Calculated properties

formula & space group & case & method & remark & result \\
\hline
monoclinic Cs$_8$At$_3$Br$_4$ & C2/m, #12 & - & HSE06 hybrid DFT & - & calculated band-gap energy 0.00 eV \\
orthorhombic CuIn$_2$ & Fddd, #70 & - & r2SCAN meta-GGA & - & heat of formation -0.02 eV atom⁻¹ \\
trigonal Ru$_3$Co$_4$Sn$_2$ & P$\bar{3}$m1, #164 & in the Fe$_3$Co$_4$Sn$_2$ lattice & r2SCAN meta-GGA & - & net magnetization 0.61 μB/atom \\
NiSi$_2$ deposited on ZnSe(110) & - & - & r2SCAN with HSE06 band edges & this method failed a lab check: a barrier's change between two contacts on one III–V crystal; this method failed a lab check: a barrier's change between two nitrides or other such compounds on Si or Ge & electron Schottky barrier 1.04 eV; hole Schottky barrier 1.25 eV \\
PdPt3Zn4 & P4/mmm & on the lattice of PdAu3Zn4 & HSE06 hybrid DFT & - & softest optical mode frequency at q = 0 (negative if unstable) 50.39 1/cm \\
tetragonal Li$_3$PdCu$_3$ & I4mm, #107 & - & r2SCAN meta-GGA & - & net magnetization 0.00 μB/atom \\
monoclinic Ba$_5$Ag$_2$Au$_5$ & C2/m, #12 & - & r2SCAN meta-GGA & - & DOS at the Fermi level 0.47 per eV per atom \\
orthorhombic Y$_3$GaO$_6$ & Cmc2$_1$, #36 & external pressure of 5 GPa & r2SCAN meta-GGA & - & optical transition energy (median) 9.939 eV \\